{"compound": "C1 Mo2", "space_group": "P-3m1", "method": "HSE06", "lowest zone-centre optic mode frequency (negative when imaginary) [cm-1]": 203.4}
{"compound": "FeCoNi2", "space_group": "P4/mmm", "system": "+2% biaxial strain in the (001) plane", "method": "HSE06", "lowest zone-centre optic mode frequency (negative when imaginary) [cm-1]": 195.9}
{"compound": "Se7 Si2 Y2", "space_group": "C2/m", "method": "BEEF-vdW", "lowest zone-centre optic mode frequency (negative when imaginary) [cm-1]": -132.0}
{"compound": "Ba1 Ca1 Ge6 Ir2", "space_group": "Amm2", "system": "P = 12 GPa", "method": "r2SCAN", "lowest zone-centre optic mode frequency (negative when imaginary) [cm-1]": 82.64}
{"compound": "B11 TiAu", "space_group": "P4/nmm", "system": "shear strain of +2.25% between the [110] and [001] directions", "method": "PBEsol", "lowest zone-centre optic mode frequency (negative when imaginary) [cm-1]": 103.9}
{"compound": "Ga1 S1 Se2 Te1 Y1 Zn1", "space_group": "P1", "system": "keeping the ZnInGaSe2STe lattice", "method": "HISS", "lowest zone-centre optic mode frequency (negative when imaginary) [cm-1]": 49.60}
{"compound": "CdCl2-type anhydrous magnesium chloride", "system": "shear strain of +1.8% between the [1-100] and [11-20] directions", "method": "optPBE-vdW", "lowest zone-centre optic mode frequency (negative when imaginary) [cm-1]": 151.5}
{"compound": "Al1 Pt6 Zr1", "space_group": "P4/mmm", "method": "MACE-MPA-0 (machine-learned potential)", "lowest zone-centre optic mode frequency (negative when imaginary) [cm-1]": 79.47}
{"compound": "Al6 O12 W1", "space_group": "R-3", "system": "P = 4 GPa", "method": "PBEsol", "lowest zone-centre optic mode frequency (negative when imaginary) [cm-1]": 190.2, "orientationally averaged electronic relative permittivity ε_r,∞": 4.287, "direction-averaged n(0)": 2.070, "n_e − n_o": -0.040}
{"compound": "chromium tetraboride (CrB4)", "space_group": "Immm", "system": "+1.6% [100] uniaxial strain, lateral dimensions fixed", "method": "r2SCAN", "lowest zone-centre optic mode frequency (negative when imaginary) [cm-1]": 376.7}
{"compound": "Ag1 In3 Sb2 Te2", "space_group": "P-4m2", "system": "biaxially strained by +1% in the (001) plane", "method": "r2SCAN", "lowest zone-centre optic mode frequency (negative when imaginary) [cm-1]": 29.28}
{"compound": "Bi1 In3 Te4 Zn1", "space_group": "P1", "method": "HSE06", "lowest zone-centre optic mode frequency (negative when imaginary) [cm-1]": 45.66}
{"compound": "Ba1 Cu2 S3 Se1 Ti1", "space_group": "P1", "method": "r2SCAN+D3(BJ)-ATM", "lowest zone-centre optic mode frequency (negative when imaginary) [cm-1]": 45.47}
{"compound": "Zr6WPt", "space_group": "I4/mmm", "system": "-2.4% uniaxial strain along [110]", "method": "PET-MAD-S 1.6 (machine-learned potential)", "lowest zone-centre optic mode frequency (negative when imaginary) [cm-1]": 90.53}
{"compound": "As1 Ga4 N1 P2", "space_group": "I-42m", "method": "r2SCAN", "lowest zone-centre optic mode frequency (negative when imaginary) [cm-1]": 108.3}
{"compound": "Cu2CdGeS2Se2", "space_group": "C2", "method": "PBEsol", "lowest zone-centre optic mode frequency (negative when imaginary) [cm-1]": 51.14}
{"compound": "monoclinic aluminum orthoniobate", "system": "biaxially strained by -2% in the (001) plane", "method": "r2SCAN", "lowest zone-centre optic mode frequency (negative when imaginary) [cm-1]": 133.7, "orientationally averaged electronic relative permittivity ε_r,∞": 3.884, "direction-averaged n(0)": 1.971}
{"compound": "Pt1 S3 Se1 Sn1", "space_group": "Cm", "method": "r2SCAN+D3(BJ)", "lowest zone-centre optic mode frequency (negative when imaginary) [cm-1]": 93.63}
{"compound": "Li2 Ta3", "space_group": "I4/mmm", "system": "keeping the Ta3Cu2 lattice", "method": "PET-OMat-S (machine-learned potential)", "lowest zone-centre optic mode frequency (negative when imaginary) [cm-1]": 79.37}
{"compound": "Mo1 O6 W1", "space_group": "P4mm", "system": "biaxially strained by -3% in the (001) plane, cell otherwise fixed", "method": "r2SCAN", "lowest zone-centre optic mode frequency (negative when imaginary) [cm-1]": -185.3}
{"compound": "Y5Co4Cu", "space_group": "P4/mmm", "system": "on the lattice of Sc5Co4Cu", "method": "r2SCAN", "lowest zone-centre optic mode frequency (negative when imaginary) [cm-1]": 58.08}
{"compound": "A15 V3Ir", "space_group": "Pm-3n", "system": "-3% axial strain in the [001] direction", "method": "r2SCAN", "lowest zone-centre optic mode frequency (negative when imaginary) [cm-1]": 138.1}
{"compound": "lead monotelluride (PbTe)", "space_group": "P63/mmc", "system": "-1.6% axial strain in the [11-20] direction", "method": "LDA", "remark": "doubtful: the smearing may have much effect on the result", "lowest zone-centre optic mode frequency (negative when imaginary) [cm-1]": 45.03}
{"compound": "Si2 Sn3", "space_group": "I41/amd", "method": "HSE06", "lowest zone-centre optic mode frequency (negative when imaginary) [cm-1]": 41.91}